Computed values

r2SCAN+rVV10 run on amorphous (HfO2)0.883(Al2O3)0.084(La2O3)0.034 (remark: a learned potential made the glass; this method failed its lab check; its conductivities tend to be low) finished: harmonic (Allen-Feldman) thermal conductivity at 600 K = 0.977 W m-1 K-1
r2SCAN+rVV10 run on chalcopyrite cadmium germanium diphosphide finished: calculated bandgap = 1.28 eV; vs experiment: band gap = 1.8 eV (chalcopyrite, 298 K)
DFT-r2SCAN run on Rb3Pt2O4 (#63) finished: density-of-states mass of conduction electrons = 15 m_e, effective DOS Nc (T = 300 K) = 1.5e+21 per cm³, spacing of the two lowest conduction bands in the spin channel of the CBM = 2.39 eV, hole effective mass mh* = 6.5 m_e, hole density-of-states effective mass = 6.5 m_e, NV (300 K) = 4.1e+20 per cm³
DFT-HSE06 run on Y2PtAu (P4/mmm) finished: GH = 38.43 GPa, polycrystalline Young's modulus (Hill) = 102.4 GPa, elastic constant C11 = 165.8 GPa, elastic constant C12 = 67.80 GPa, elastic constant C13 = 75.61 GPa, elastic constant C33 = 147.8 GPa